First-principles data

At the PBEsol level, Co6Pd (C2/m) (remark: another spin order may be lower) shows a magnetic moment per formula unit of 10.26 μB.
At the r2SCAN+U level, natisite-type GeLi2O5Ti shows a magnetic moment per formula unit of 0.00 μB.
According to r²SCAN, FeGe3Mn4 (P-31m) has a magnetic moment per formula unit of 15.00 μB.
At the vdW-DF2 level, antiperovskite Fe4N shows a magnetic moment per formula unit of 10.14 μB.
At the r²SCAN level, Sr2CuAl7 (I4/mmm) shows a magnetic moment per formula unit of 0.00 μB.
According to PBE, C15 Rh2Sm (remark: 4f moments left out) has a magnetic moment per formula unit of 0.00 μB.
At the r²SCAN level, rock-salt CrN shows a magnetic moment per formula unit of 0.00 μB.
According to r²SCAN, CuF2 (Pna21) has a magnetic moment per formula unit of 0.00 μB.
At the PBE+D3 level, I5LaO16V (P21/c) shows a magnetic moment per formula unit of 1.00 μB.
According to r²SCAN, AlCo3GaMn (P3m1) has a magnetic moment per formula unit of 0.00 μB.
According to r2SCAN+D4, AsClF6S2 (P1) has a magnetic moment per formula unit of 0.00 μB.
According to PBEsol, TiClF (P63/mmc) (remark: doubtful; another spin order may be lower) has a magnetic moment per formula unit of 0.85 μB.
At the r²SCAN level, B10Nd9Pt26 (I4/mmm) (remark: 4f moments left out) shows a magnetic moment per formula unit of 0.00 μB.
At the PBEsol level, F6Mn2Pb (P-31m) (remark: other calculations of this phase find no net moment) shows a magnetic moment per formula unit of 10.00 μB.
According to r2SCAN+rVV10, Hg2B2O5 (C2/c) has a magnetic moment per formula unit of 0.00 μB.
At the rev-vdW-DF2 level, Br2F2Pt (C2/c) shows a magnetic moment per formula unit of 0.00 μB.
According to PBE+U, Cd4O7RbV (P63mc) has a magnetic moment per formula unit of 0.00 μB.
At the r2SCAN+rVV10 level, Cl6EuKRb2 (R-3m) shows a magnetic moment per formula unit of 6.0 μB.
At the PBE level, MnSn3Te4 (Pm-3m) (remark: not the ground state) shows a magnetic moment per formula unit of 5.01 μB.
According to PBEsol, Ag2MnSb2Se6 (C2/m) (remark: another spin order may be lower) has a magnetic moment per formula unit of 3.41 μB.
According to r²SCAN, LaRu2IrBe2 (Cmmm) has a magnetic moment per formula unit of 0.00 μB.
At the r²SCAN level, O6SrTi2Y (Pmn21) shows a magnetic moment per formula unit of 1.0 μB.
At the r²SCAN level, MnN5Nb4 (R-3m) shows a magnetic moment per formula unit of 0.00 μB.
According to PBE, Cl2INa (R-3m) has a magnetic moment per formula unit of 0.00 μB.